Simulation summary

## inverse perovskite potassium auride oxide, p-type transport
r2SCAN + SOC results
remark: The undoped crystal's own electrons and holes change the coefficient by 10 μV/K or more up to 10¹⁹ per cm³ at 600 K and up to 10²⁰ at 900 K, and the second set's often at heavier doping and lower temperature too. Those values, of which some even have their sign reversed, hang on the gap, and on giving electrons and holes the same relaxation time. r2SCAN usually makes a gap too narrow. HSE06 gives these bands a gap of 1.39 eV
absolute Seebeck coefficient S(T = 600 K) at doping level N = 1e+18 cm⁻³: -84 μV K⁻¹
absolute Seebeck coefficient S(T = 600 K) at doping level N = 1e+19 cm⁻³: 611 μV K⁻¹
absolute Seebeck coefficient S(T = 600 K) at doping level N = 1e+20 cm⁻³: 460 μV K⁻¹
absolute Seebeck coefficient S(T = 600 K) at doping level N = 1e+21 cm⁻³: 262 μV K⁻¹

## Bi3SeS3 (P21/m), holes
r2SCAN + SOC results
remark: The undoped crystal's own electrons and holes change the coefficient by 10 μV/K or more up to 10²¹ per cm³ at 300 K, up to 10²¹ at 600 K and up to 10²¹ at 900 K, and the second set's often at heavier doping and lower temperature too. Those values, of which some even have their sign reversed, hang on the overlap, and on giving electrons and holes the same relaxation time. r2SCAN can close a real gap. HSE06 gives these bands no gap
absolute Seebeck coefficient S(T = 600 K) at doping level N = 1e+18 cm⁻³: -7 μV K⁻¹
absolute Seebeck coefficient S(T = 600 K) at doping level N = 1e+19 cm⁻³: -7 μV K⁻¹
absolute Seebeck coefficient S(T = 600 K) at doping level N = 1e+20 cm⁻³: -7 μV K⁻¹
absolute Seebeck coefficient S(T = 600 K) at doping level N = 1e+21 cm⁻³: -16 μV K⁻¹

## tetragonal Ag2MgSnTe4 (I-4), electron transport
r2SCAN + SOC results
remark: The undoped crystal's own electrons and holes change the coefficient by 10 μV/K or more up to 10¹⁸ per cm³ at 600 K and up to 10¹⁹ at 900 K, and the second set's often at heavier doping and lower temperature too. Those values hang on the gap, and on giving electrons and holes the same relaxation time. r2SCAN usually makes a gap too narrow. HSE06 gives these bands a gap of 0.89 eV
absolute Seebeck coefficient S(T = 600 K) at doping level N = 1e+18 cm⁻³: -454 μV K⁻¹
absolute Seebeck coefficient S(T = 600 K) at doping level N = 1e+19 cm⁻³: -286 μV K⁻¹
absolute Seebeck coefficient S(T = 600 K) at doping level N = 1e+20 cm⁻³: -139 μV K⁻¹
absolute Seebeck coefficient S(T = 600 K) at doping level N = 1e+21 cm⁻³: -53 μV K⁻¹

## Ba2HfO4 (I4/mmm), electrons
HSE06 + SOC results
absolute Seebeck coefficient S(T = 600 K) at doping level N = 1e+18 cm⁻³: -523 μV K⁻¹
absolute Seebeck coefficient S(T = 600 K) at doping level N = 1e+19 cm⁻³: -328 μV K⁻¹
absolute Seebeck coefficient S(T = 600 K) at doping level N = 1e+20 cm⁻³: -165 μV K⁻¹
absolute Seebeck coefficient S(T = 600 K) at doping level N = 1e+21 cm⁻³: -87 μV K⁻¹

## Te2SO7 (Pmn21), holes
r2SCAN + SOC results
absolute Seebeck coefficient S(T = 600 K) at doping level N = 1e+18 cm⁻³: 697 μV K⁻¹
absolute Seebeck coefficient S(T = 600 K) at doping level N = 1e+19 cm⁻³: 499 μV K⁻¹
absolute Seebeck coefficient S(T = 600 K) at doping level N = 1e+20 cm⁻³: 302 μV K⁻¹
absolute Seebeck coefficient S(T = 600 K) at doping level N = 1e+21 cm⁻³: 115 μV K⁻¹

## Sc6TeO12 (R-3), holes
HSE06 + SOC results
absolute Seebeck coefficient S(T = 600 K) at doping level N = 1e+18 cm⁻³: 835 μV K⁻¹
absolute Seebeck coefficient S(T = 600 K) at doping level N = 1e+19 cm⁻³: 636 μV K⁻¹
absolute Seebeck coefficient S(T = 600 K) at doping level N = 1e+20 cm⁻³: 439 μV K⁻¹
absolute Seebeck coefficient S(T = 600 K) at doping level N = 1e+21 cm⁻³: 245 μV K⁻¹

## tetragonal Zn2SnSiP4 (I-4), electron transport
HSE06 + SOC results
absolute Seebeck coefficient S(T = 600 K) at doping level N = 1e+18 cm⁻³: -559 μV K⁻¹
absolute Seebeck coefficient S(T = 600 K) at doping level N = 1e+19 cm⁻³: -366 μV K⁻¹
absolute Seebeck coefficient S(T = 600 K) at doping level N = 1e+20 cm⁻³: -207 μV K⁻¹
absolute Seebeck coefficient S(T = 600 K) at doping level N = 1e+21 cm⁻³: -96 μV K⁻¹

## monoclinic PdSeO3 (palladium selenite) (C2/m), p-type transport
HSE06 + SOC results
absolute Seebeck coefficient S(T = 600 K) at doping level N = 1e+18 cm⁻³: 715 μV K⁻¹
absolute Seebeck coefficient S(T = 600 K) at doping level N = 1e+19 cm⁻³: 517 μV K⁻¹
absolute Seebeck coefficient S(T = 600 K) at doping level N = 1e+20 cm⁻³: 319 μV K⁻¹
absolute Seebeck coefficient S(T = 600 K) at doping level N = 1e+21 cm⁻³: 128 μV K⁻¹

## orthorhombic BiF3 (bismuth fluoride) (Pnma), electron transport
HSE06 + SOC results
absolute Seebeck coefficient S(T = 600 K) at doping level N = 1e+18 cm⁻³: -767 μV K⁻¹
absolute Seebeck coefficient S(T = 600 K) at doping level N = 1e+19 cm⁻³: -569 μV K⁻¹
absolute Seebeck coefficient S(T = 600 K) at doping level N = 1e+20 cm⁻³: -371 μV K⁻¹
absolute Seebeck coefficient S(T = 600 K) at doping level N = 1e+21 cm⁻³: -179 μV K⁻¹

## LiBr·H2O (Cmcm), holes
HSE06 + SOC results
absolute Seebeck coefficient S(T = 600 K) at doping level N = 1e+18 cm⁻³: 798 μV K⁻¹
absolute Seebeck coefficient S(T = 600 K) at doping level N = 1e+19 cm⁻³: 600 μV K⁻¹
absolute Seebeck coefficient S(T = 600 K) at doping level N = 1e+20 cm⁻³: 402 μV K⁻¹
absolute Seebeck coefficient S(T = 600 K) at doping level N = 1e+21 cm⁻³: 212 μV K⁻¹

## orthorhombic RbBF4 (rubidium tetrafluoroborate) (Pnma), electron transport
HSE06 + SOC results
absolute Seebeck coefficient S(T = 600 K) at doping level N = 1e+18 cm⁻³: -510 μV K⁻¹
absolute Seebeck coefficient S(T = 600 K) at doping level N = 1e+19 cm⁻³: -314 μV K⁻¹
absolute Seebeck coefficient S(T = 600 K) at doping level N = 1e+20 cm⁻³: -136 μV K⁻¹

## rhombohedral NaSmSe2 (R-3m), electron transport
r2SCAN + SOC results
absolute Seebeck coefficient S(T = 600 K) at doping level N = 1e+18 cm⁻³: -614 μV K⁻¹
absolute Seebeck coefficient S(T = 600 K) at doping level N = 1e+19 cm⁻³: -416 μV K⁻¹
absolute Seebeck coefficient S(T = 600 K) at doping level N = 1e+20 cm⁻³: -225 μV K⁻¹
absolute Seebeck coefficient S(T = 600 K) at doping level N = 1e+21 cm⁻³: -78 μV K⁻¹

## trigonal Bi4GeTe6S (P-3m1), electron transport
HSE06 + SOC results
absolute Seebeck coefficient S(T = 600 K) at doping level N = 1e+18 cm⁻³: -46 μV K⁻¹
absolute Seebeck coefficient S(T = 600 K) at doping level N = 1e+19 cm⁻³: -126 μV K⁻¹
absolute Seebeck coefficient S(T = 600 K) at doping level N = 1e+20 cm⁻³: -87 μV K⁻¹

## La2MgSnO6 (R-3), holes
HSE06 + SOC results
absolute Seebeck coefficient S(T = 600 K) at doping level N = 1e+18 cm⁻³: 823 μV K⁻¹
absolute Seebeck coefficient S(T = 600 K) at doping level N = 1e+19 cm⁻³: 624 μV K⁻¹
absolute Seebeck coefficient S(T = 600 K) at doping level N = 1e+20 cm⁻³: 426 μV K⁻¹
absolute Seebeck coefficient S(T = 600 K) at doping level N = 1e+21 cm⁻³: 229 μV K⁻¹

## BiS2 (C2/m), holes
HSE06 + SOC results
absolute Seebeck coefficient S(T = 600 K) at doping level N = 1e+18 cm⁻³: 640 μV K⁻¹
absolute Seebeck coefficient S(T = 600 K) at doping level N = 1e+19 cm⁻³: 443 μV K⁻¹
absolute Seebeck coefficient S(T = 600 K) at doping level N = 1e+20 cm⁻³: 254 μV K⁻¹
absolute Seebeck coefficient S(T = 600 K) at doping level N = 1e+21 cm⁻³: 93 μV K⁻¹

## tetragonal Y2Cu2O2SeS (P4mm), p-type transport
HSE06 + SOC results
absolute Seebeck coefficient S(T = 600 K) at doping level N = 1e+18 cm⁻³: 680 μV K⁻¹
absolute Seebeck coefficient S(T = 600 K) at doping level N = 1e+19 cm⁻³: 483 μV K⁻¹
absolute Seebeck coefficient S(T = 600 K) at doping level N = 1e+20 cm⁻³: 291 μV K⁻¹
absolute Seebeck coefficient S(T = 600 K) at doping level N = 1e+21 cm⁻³: 124 μV K⁻¹

## Ba5ZrN4F2 (Amm2), holes
HSE06 + SOC results
absolute Seebeck coefficient S(T = 600 K) at doping level N = 1e+18 cm⁻³: 656 μV K⁻¹
absolute Seebeck coefficient S(T = 600 K) at doping level N = 1e+19 cm⁻³: 458 μV K⁻¹
absolute Seebeck coefficient S(T = 600 K) at doping level N = 1e+20 cm⁻³: 262 μV K⁻¹
absolute Seebeck coefficient S(T = 600 K) at doping level N = 1e+21 cm⁻³: 109 μV K⁻¹

## orthorhombic La2NCl3 (Ibam), electron transport
HSE06 + SOC results
absolute Seebeck coefficient S(T = 600 K) at doping level N = 1e+18 cm⁻³: -652 μV K⁻¹
absolute Seebeck coefficient S(T = 600 K) at doping level N = 1e+19 cm⁻³: -455 μV K⁻¹
absolute Seebeck coefficient S(T = 600 K) at doping level N = 1e+20 cm⁻³: -264 μV K⁻¹
absolute Seebeck coefficient S(T = 600 K) at doping level N = 1e+21 cm⁻³: -108 μV K⁻¹

## cubic SrLa2O4 (Fd-3m), p-type transport
r2SCAN + SOC results
remark: The holes are so heavy that they may hop rather than move in bands, which the calculation assumes
absolute Seebeck coefficient S(T = 600 K) at doping level N = 1e+18 cm⁻³: 862 μV K⁻¹
absolute Seebeck coefficient S(T = 600 K) at doping level N = 1e+19 cm⁻³: 664 μV K⁻¹
absolute Seebeck coefficient S(T = 600 K) at doping level N = 1e+20 cm⁻³: 466 μV K⁻¹
absolute Seebeck coefficient S(T = 600 K) at doping level N = 1e+21 cm⁻³: 268 μV K⁻¹

## tetragonal CaRh2Ge2 (I4/mmm), p-type transport
r2SCAN + SOC results
remark: The undoped crystal's own electrons and holes change the coefficient by 10 μV/K or more up to 10²¹ per cm³ at 300 K, up to 10²¹ at 600 K and up to 10²¹ at 900 K, and the second set's often at heavier doping and lower temperature too. Those values hang on the overlap, and on giving electrons and holes the same relaxation time. HSE06 gives these bands no gap
absolute Seebeck coefficient S(T = 600 K) at doping level N = 1e+18 cm⁻³: 1 μV K⁻¹
absolute Seebeck coefficient S(T = 600 K) at doping level N = 1e+19 cm⁻³: 1 μV K⁻¹
absolute Seebeck coefficient S(T = 600 K) at doping level N = 1e+20 cm⁻³: 1 μV K⁻¹
absolute Seebeck coefficient S(T = 600 K) at doping level N = 1e+21 cm⁻³: 0 μV K⁻¹

## orthorhombic AuAlTe2 (Ibam), p-type transport
r2SCAN + SOC results
absolute Seebeck coefficient S(T = 600 K) at doping level N = 1e+18 cm⁻³: 496 μV K⁻¹
absolute Seebeck coefficient S(T = 600 K) at doping level N = 1e+19 cm⁻³: 301 μV K⁻¹
absolute Seebeck coefficient S(T = 600 K) at doping level N = 1e+20 cm⁻³: 131 μV K⁻¹
absolute Seebeck coefficient S(T = 600 K) at doping level N = 1e+21 cm⁻³: 51 μV K⁻¹

## orthorhombic NaCdAs (Pnma), p-type transport
r2SCAN + SOC results
remark: The undoped crystal's own electrons and holes change the coefficient by 10 μV/K or more up to 10¹⁹ per cm³ at 300 K, up to 10¹⁹ at 600 K and up to 10²⁰ at 900 K, and the second set's often at heavier doping and lower temperature too. Those values, of which some even have their sign reversed, hang on the gap, and on giving electrons and holes the same relaxation time. r2SCAN can close a real gap. HSE06 gives these bands a gap of 0.14 eV
absolute Seebeck coefficient S(T = 600 K) at doping level N = 1e+19 cm⁻³: 91 μV K⁻¹
absolute Seebeck coefficient S(T = 600 K) at doping level N = 1e+20 cm⁻³: 205 μV K⁻¹
absolute Seebeck coefficient S(T = 600 K) at doping level N = 1e+21 cm⁻³: 83 μV K⁻¹

## orthorhombic MgHg2Te3 (Cmc21), electron transport
HSE06 + SOC results
absolute Seebeck coefficient S(T = 600 K) at doping level N = 1e+18 cm⁻³: -274 μV K⁻¹
absolute Seebeck coefficient S(T = 600 K) at doping level N = 1e+19 cm⁻³: -113 μV K⁻¹

## orthorhombic SrGaAs (Pnma), p-type transport
r2SCAN + SOC results
remark: The undoped crystal's own electrons and holes change the coefficient by 10 μV/K or more up to 10²⁰ per cm³ at 300 K, up to 10²⁰ at 600 K and up to 10²⁰ at 900 K, and the second set's often at heavier doping and lower temperature too. Those values hang on the overlap, and on giving electrons and holes the same relaxation time. r2SCAN can close a real gap. HSE06 gives these bands no gap
absolute Seebeck coefficient S(T = 600 K) at doping level N = 1e+18 cm⁻³: 22 μV K⁻¹
absolute Seebeck coefficient S(T = 600 K) at doping level N = 1e+19 cm⁻³: 26 μV K⁻¹
absolute Seebeck coefficient S(T = 600 K) at doping level N = 1e+20 cm⁻³: 58 μV K⁻¹
absolute Seebeck coefficient S(T = 600 K) at doping level N = 1e+21 cm⁻³: 30 μV K⁻¹